Computed values

HSE06+D3 run on In2Al3BiSb4 [R3m] finished: conventional cell volume (hexagonal axes, Z = 3) = 919.2 Å³
DFT (r2SCAN) run on CaCu2GaF8 [C2/m] finished: conventional cell volume (24 atoms) = 306.2 Å³
r²SCAN+rVV10 run on NaAlI4 [Pnma] finished: conventional cell volume = 950.6 Å³, number of atoms in the cell = 24
DFT (r2SCAN) run on trigonal Ta6CN2 [P-3m1] finished: conventional cell volume (Z = 1) = 121.5 Å³
DFT (r2SCAN) run on SrCa3Si4 [Pmm2] finished: conventional cell volume = 197.9 Å³, number of atoms in the cell = 8, volume per atom = 24.74 Å³
DFT (LDA) run on trigonal intermetallic SrMg2Bi2 [P-3m1] finished: conventional cell volume (5 atoms) = 151.2 Å³
DFT (r2SCAN) run on orthorhombic intermetallic Ti3NbSn2 [Cmmm] finished: conventional cell volume (Z = 2) = 220.4 Å³
hybrid DFT (HSE06) run on rhombohedral TlWF6 (thallium tungsten fluoride) [R-3m] finished: conventional cell volume (hexagonal axes) = 442.8 Å³, number of formula units Z = 3
DFT-PBE run on rhombohedral La2PbTiO6 (lanthanum lead titanium oxide) [R-3] finished: conventional cell volume (hexagonal axes, 30 atoms) = 461.4 Å³
rev-vdW-DF2 run on rhombohedral Pb4PdS4 (lead palladium sulfide) [R3m] finished: conventional cell volume (hexagonal axes) = 694.7 Å³, number of atoms in the cell = 27, volume per atom = 25.73 Å³
DFT (r2SCAN) run on orthorhombic Al2VO4(PO4) [P21212] finished: conventional cell volume = 391.2 Å³, number of formula units Z = 2, volume per atom = 16.30 Å³
PET-OMat-S (machine-learned potential) run on trigonal InAlN2 (indium aluminum nitride) [P3m1] finished: conventional cell volume = 106.1 Å³, number of atoms in the cell = 8